PW91 gives NbAlC2 [R-3m] a volume of 10.7 Å³/atom.